[r²SCAN] Pd6Au2Sb in C2/m: Pd-4d N(E_F) per eV per Pd atom = 0.55, Au-5d N(E_F) per eV per Au atom = 0.13, Sb-5s N(E_F) per eV per Sb atom = 0.18, Sb-5p N(E_F) per eV per Sb atom = 0.46
[HSE06] Sc(TeO3)F in Pnna, Sc on Te's site: (+1/−1) transition level above the valence band = 1.40 eV, (+1/−1) transition level below the conduction band = 3.19 eV
[HSE06 + SOC] orthorhombic antiperovskite Ca3SiO in Pnma: undoped thermopower S at 600 K with relaxation time inversely proportional to the DOS = -104 μV/K, undoped thermopower S at 900 K with relaxation time inversely proportional to the DOS = -63 μV/K
[r²SCAN] BaSnF6 (barium hexafluorostannate) in R-3, (01-12) face, terminated by F over F: Δz of surface F (positive away from the slab center) = -0.01 Å
[r²SCAN+rVV10 with HSE06 band edges] In3AlSb4 in I-42m, indium self-interstitial (In(i)), growth conditions giving the lowest defect formation energy (remark: further charges may be stable): formation energy (charge +2, Fermi level at VBM) = 1.60 eV, formation energy (charge +1, Fermi level at VBM) = 1.40 eV, formation energy (charge 0, Fermi level at VBM) = 2.23 eV
[r²SCAN] γ-lithium thiophosphate: 44 component of the elastic stiffness tensor in Voigt notation = 13.5 GPa, 55 component of the elastic stiffness tensor in Voigt notation = 16.7 GPa, 66 component of the elastic stiffness tensor in Voigt notation = 14.9 GPa
[r²SCAN+rVV10] ZnSe(100)/BaO(100) interface: interfacial work of separation = 1.11 J m-2, shortest interatomic distance across the interface = 1.94 Å, interfacial dipole energy = 2.61 eV
[r²SCAN] ZrTa in P4/nmm: main component V_zz of the EFG tensor at Zr = -3.58 ×10²¹ V/m², (V_xx − V_yy)/V_zz at the Zr site = 0.00, size of the Zr NMR quadrupolar coupling C_Q = 15.2 MHz, highest pure quadrupole resonance frequency of zirconium = 4.57 MHz, main component V_zz of the EFG tensor at Ta = 15.8 ×10²¹ V/m², (V_xx − V_yy)/V_zz at the Ta site = 0.00
[PBEsol + SOC] HfTi2O in Cmmm: ħΩ_p = 3.6 eV, Fermi-surface rms of the electron group velocity = 0.39 ×10⁶ m/s, electron–phonon coupling-weighted log-average phonon energy ħω_log = 24 meV, ħω̄_2 = 30 meV, Eliashberg function moment 2∫ω α²F(ω) dω = 220 meV², phonon energy at which the cumulative electron-phonon coupling λ(ω) reaches half its total = 26 meV
[r²SCAN] Ni2ZnGe in Fm-3m: NN Ni–Ge separation = 2.48 Å, NN Ni–Zn separation = 2.48 Å
[r²SCAN] Ca2Rh4CuSb3 in P-4m2: size of the Cu NMR quadrupolar coupling C_Q = 2.54 MHz, highest pure quadrupole resonance frequency of copper = 1.27 MHz
[r²SCAN] Ta4WRu3 in I4/mmm: ε_2 at 3 eV excluding the intraband (Drude) term = 29, ε_2 at 5 eV excluding the intraband (Drude) term = 14
[r²SCAN] Be4Se3O in P-43m: minimum optical phonon frequency ω_min at the Γ point (imaginary modes negative) = 154.7 cm^-1, one-third of the trace of the high-frequency dielectric tensor = 5.487, polarization-averaged long-wavelength refractive index = 2.342, optical birefringence (extraordinary minus ordinary) = 0.000
[r²SCAN+U] Sr2MnTeO6 in I4/m: E above hull = 0.0 meV per atom, ρ_calc = 5.79 g/cc, formation enthalpy with spin-orbit coupling = -2.409 eV per atom
[r²SCAN+rVV10] Hf3B4C in R-3m: volume = 10.5 Å³ per atom
[r²SCAN+rVV10 shifted to the HSE06 gap] CH7ClCuN2O6 in Pnma: n_∞ = 1.59, electronic dielectric constant = 2.53, real part of the complex refractive index at 589 nm = 1.61, birefringence in the long-wavelength limit = 0.053, optical birefringence at 589 nm = 0.056, Abbe coefficient = 48